Simulation summary

| crystal | space group | system | functional | remark | result |
|---|---|---|---|---|---|
| CsBiSTe | R3m | - | GAM | doubtful | reciprocal of the direction-averaged inverse hole effective mass 0.840 m₀ |
| orthorhombic potassium barium vanadium sulfide (K$_4$BaV$_2$S$_8$) | Ibam | - | r²SCAN+rVV10 shifted to the HSE06 gap | - | calculated absorption onset energy minus bandgap 0.07 eV; direct-transition absorption onset at α = 10 × 10⁴ cm⁻¹ 2.77 eV; 589 nm absorption coefficient due to k-conserving transitions 0.00 per μm; maximum theoretical PV efficiency for a 0.5-micrometer-thick absorber (direct absorption only) 10.8 % |
| RuAl(110) on SrO(110) | - | - | r²SCAN+rVV10 with HSE06 band edges | - | n-type Schottky barrier height 1.65 eV |
| tetragonal cesium osmium fluoride (Cs$_3$OsF$_7$) | P4/mbm | - | HSE06 | - | calculated bandgap energy 2.25 eV |
| rhombohedral Sr$_3$Cu$_2$Ga$_7$ intermetallic | R$\bar{3}$m | - | r2SCAN | - | V$_{zz}$(Cu) -0.58 ×10²¹ V/m²; EFG asymmetry parameter η at the Cu site 0.00; magnitude of C$_Q$(Cu) 3.09 MHz; frequency of the uppermost Cu NQR line 1.55 MHz |
| Al6PAs2Sb3 | P3m1 | -0.75% biaxial strain in the (0001) plane | SCAN+rVV10 | - | mean atomic volume 25.1 Å3/atom |
| hexagonal scandium nickel germanide (ScNi$_3$Ge$_2$) | P6$_3$/mmc | - | r2SCAN | - | V$_{zz}$(Sc) -1.54 ×10²¹ V/m²; EFG asymmetry parameter η at the Sc site 0.00; magnitude of C$_Q$(Sc) 8.20 MHz; frequency of the uppermost Sc NQR line 1.76 MHz; V$_{zz}$(Ge) 5.20 ×10²¹ V/m²; EFG asymmetry parameter η at the Ge site 0.00 |
| monoclinic magnesium zinc oxide (Mg$_5$ZnO$_6$) | C2/m | - | r2SCAN | - | ν of the strongest IR band 384 1/cm; integrated IR intensity (strongest peak) 1939 km/mol; total intensity of the IR-active modes 7250 km/mol; maximum polar LO phonon wavenumber 696 1/cm |
| triclinic strontium zirconium tungsten oxide (Sr$_2$ZrWO$_6$) | P$\bar{1}$ | - | r²SCAN+U | - | energy above the ground-state hull 48 meV per atom; ρ$_{calc}$ 6.76 g cm⁻³ |
| monoclinic WRh$_2$ intermetallic | P2$_1$/m | - | r2SCAN | - | shear modulus G 156 GPa; modulus of elasticity 402 GPa |
| monoclinic In$_2$O$_{14}$P$_4$Sr | C2/c | - | r2SCAN | - | mean atoms-in-molecules (AIM) charge on Sr 1.73 e; mean atoms-in-molecules (AIM) charge on In 2.13 e; mean atoms-in-molecules (AIM) charge on P 3.88 e; mean atoms-in-molecules (AIM) charge on O -1.54 e |
| La3SbO7 | Cmcm | electrons | r²SCAN + SOC | - | S at carrier concentration 1e+18 cm⁻³ and T = 900 K -583 uV/K; S at carrier concentration 1e+19 cm⁻³ and T = 900 K -385 uV/K; S at carrier concentration 1e+20 cm⁻³ and T = 900 K -198 uV/K; S at carrier concentration 1e+21 cm⁻³ and T = 900 K -60 uV/K |
| monoclinic CFe$_2$Ge$_2$La$_2$ | C2/m | - | r2SCAN | - | bulk elastic modulus 81 GPa |
| monoclinic Al$_3$AsIn$_4$P$_6$ | Cm | on the lattice of In4Al3P6Sb | r2SCAN | - | lowest zone-center optical phonon frequency (negative if imaginary) 60.54 1/cm; average high-frequency dielectric constant 8.896; polarization-averaged long-wavelength refractive index 2.983 |
| K2ZrCl4F2 | C2/m | - | r²SCAN+rVV10 | - | energy offset between the first and second valence bands 0.23 eV |
| tetragonal gold zinc germanide (Au$_4$Zn$_4$Ge) | I4/mmm | - | HSE06 | - | heat of formation -0.07 eV/atom |